| Compound | Symmetry | System | Theory | Remark | Result |
|---|---|---|---|---|---|
| Ca2Cu5Ga4 | Fmmm | - | r²SCAN | - | volume 17.1 Å^3/atom |
| Sc6TcO12 | R-3 | - | r²SCAN shifted to the HSE06 gap | - | long-wavelength limit of the optical refractive index n_∞ 2.29; electronic part of the relative permittivity (ε_el) 5.23; refractive index at 589 nm 2.38; optical birefringence (λ → ∞) 0.038; birefringence Δn at 589 nm 0.018; optical absorption edge at 1 μm⁻¹ (direct transitions only) 1.80 eV |
| InAl3As4 | P-43m | - | r²SCAN | no self-trapped carrier was found | stabilisation energy of the self-trapped hole relative to the delocalised hole 0.00 eV |
| I8BrCl3 | P1 | -2.25% biaxial strain in the (100) plane, other dimensions held | rVV10 | without LO-TO splitting | ω_max(Γ) 289 1/cm |
| Mg5Au3 | I4/mcm | - | r²SCAN | - | DOS(E_F) (with SOC) 0.31 per eV per atom |
| C10H10N8O6S | C2/c | - | r²SCAN+rVV10 | - | electron mass 9° off the [10−1] direction 2.2 mₑ; m_e*[010] 3.7 mₑ; electron mass 14° off the [101] direction 7.7 mₑ |
| Y2Au6Al | C2/m | - | HSE | doubtful: it includes the strain energy of another functional's geometry | ΔH_f -0.67 eV atom⁻¹ |
| amorphous Ga8Se62S30 | - | - | r²SCAN+rVV10 | a learned potential made the glass | harmonic c_V at 500 K 0.378 J/g·K; harmonic c_V at 600 K 0.381 J/g·K |
| Co3Ni2AgIn2 | R3m | - | LDA | - | D(E) averaged from about 0.2 eV below to about 0.2 eV above E_F 1.683 states/eV per atom; spin polarization P close to the Fermi level -71.64 %; maximum site-projected spin moment 1.362 Bohr magnetons |
| Zn2Te2O7 | P1 | - | HSE | - | computed direct band gap 3.30 eV; computed band gap in the presence of spin-orbit coupling 3.17 eV; computed spin-orbit-corrected direct band-gap energy 3.30 eV |
| C58H42 glass (ρ = 2.043 g/cm³) | - | - | r²SCAN+rVV10 | a learned potential made the glass | Young's modulus of elasticity 192.360 GPa; average coordination number 3.504; average bond length 1.486 Å; per-atom formation energy 0.184 eV atom⁻¹; pressure 11.391 GPa |
| potassium tetrahydrogallate (KGaH4) | Pnma | vacancy on the hydrogen sublattice, site 8d at 0.08 0.02 0.82, in equilibrium with the phases into which the crystal would decompose | r²SCAN with HSE06 band edges | further charges may be stable | formation energy (charge +1, Fermi level at VBM) -2.69 eV; formation energy (charge 0, Fermi level at VBM) 1.18 eV; formation energy (charge -1, Fermi level at VBM) 5.47 eV |
| Mg6Se5S | C2/m | magnesium self-interstitial | r²SCAN with HSE06 band edges | further charges may be stable | zero-phonon line for hole capture in charge state +1 2.61 eV; lattice reorganization energy λ (h⁺ capture, initial q = +1) 0.66 eV; average phonon energy for hole capture in charge state +1 28 meV; lower bound on the Huang–Rhys factor S for hole capture in charge state +1 23.7; classical activation energy for non-radiative capture of a hole by the defect with charge +1 1.43 eV; photoluminescence peak energy for radiative recombination of a valence-band hole with the defect in charge state +1 1.94 eV |
| Hg4SSe2Te | I-42m | - | GGA-PBEsol | - | lowest Γ-point phonon frequency excluding acoustic modes (imaginary reported as negative) 19.47 1/cm |
| LiTiSCl3 | P-31m | carriers: electrons | HSE06 with spin-orbit coupling where it matters, over all directions | - | m_e* 0.94 mₑ |
| CdAlSbTe | R3m | - | r²SCAN+rVV10 | - | computed spin-orbit-corrected direct band-gap energy 1.27 eV |
| Cs2HgFeBr6 | I4/mmm | - | r²SCAN+U+rVV10 | - | magnitude of the spin contribution to the iron magnetic moment in the presence of SOC 3.59 Bohr magnetons; total spin magnetic moment with spin-orbit coupling 4.00 μB per formula unit |
| Pd2AgBi | Fm-3m | - | r²SCAN | - | volume 18.2 Å^3/atom |
| calcium wolframate (CaWO4) | I41/a | +2.25% shear strain between [110] and [001] | GLLB-SC | - | computed minimum direct energy gap 6.703 eV |
| C2H4AgN5O5 | Cc | valence-band holes | r²SCAN with spin–orbit coupling | The holes are so heavy that they may hop rather than move in bands, which the calculation assumes | Seebeck coefficient at 300 K and a carrier concentration of 1e+18 cm⁻³ 778 μV/K; Seebeck coefficient at 300 K and a carrier concentration of 1e+19 cm⁻³ 579 μV/K; Seebeck coefficient at 300 K and a carrier concentration of 1e+20 cm⁻³ 381 μV/K; Seebeck coefficient at 300 K and a carrier concentration of 1e+21 cm⁻³ 182 μV/K |
| LaMgNiSi2 | I-4m2 | - | r²SCAN | - | interband ε_2 at 3 eV 14; interband ε_2 at 5 eV 11 |
| Pd6AgAu | P4/mmm | - | r²SCAN | - | Bader volume averaged over Pd sites 15.3 Å3; Bader volume averaged over Ag sites 14.8 Å3; Bader volume averaged over Au sites 17.1 Å3 |
| 1T-niobium(IV) selenide | P-3m1 | - | r²SCAN+rVV10 | - | interband ε_2 at 0.5 eV 16; interband ε_2 at 0.75 eV 15; interband ε_2 at 1 eV 18; interband ε_2 at 1.25 eV 15; interband ε_2 at 1.5 eV 8.7; interband ε_2 at 2 eV 4.5 |
| CaAuGaAl | C2/m | - | r²SCAN | - | real part of the dielectric constant at a wavelength of 633 nm -1.6; imaginary part of the dielectric constant at a wavelength of 633 nm 24 |